* O4TaZr in I41md, #109: GGA-PBEsol unit cell volume (24 atoms) 293.9 Å³, volume per atom 12.25 Å³
* cubic HfO3Pb: revPBE unit cell volume 73.47 Å³, number of atoms in the cell 5
* BaHNRa in R-3m, #166: r²SCAN+rVV10 unit cell volume (hexagonal axes) 577.2 Å³, number of formula units Z 6
* Y3BiO4Se2 in Amm2: mBEEF unit cell volume 358.9 Å³, number of formula units Z 2
* Al2O6Sr3 in I4/mmm, #139: GGA-PBEsol unit cell volume 281.0 Å³, number of atoms in the cell 22
* Hf3O8Sr2 in C2/m, #12: MACE-MPA-0 (machine-learned potential) unit cell volume 401.1 Å³, number of atoms in the cell 26
* AsLa3S3 in P21/m, #11: GGA-PBEsol unit cell volume (Z = 2) 391.6 Å³, volume per atom 27.97 Å³
* CuIn2O4 in P4/ncc, #130: HISS (remark: not the ground state) unit cell volume 329.5 Å³, number of formula units Z 4